HSE06 gives tetragonal LaHfAs in P4/nmm, #129 a unit-cell volume (Z = 2) of 146.5 Å³ and a volume per atom of 24.42 Å³.
MACE-MPA-0 (machine-learned potential) gives orthorhombic KLaSi$_4$ in Pmmm, #47 a conventional cell volume (Z = 1) of 135.3 Å³.